U3Si (uranium silicide) [P63/mmc] was studied in DFT (r2SCAN), where its ρ_calc equals 16.17 g/cm^3, its signed distance to the hull of all other phases (positive above) equals 124 meV atom⁻¹, its E_coh equals 5.40 eV per atom and its D(EF) equals 1.65 per eV per atom. In the lab, U3Si (ε, body-centred tetragonal, I4/mcm) shows a density of 15.58 g/cm³ (theoretical density).
Within BLYP, TiCu2Sb (titanium copper antimonide) [P4/mmm] is found to have a mean atomic volume of 16.7 Å³ per atom.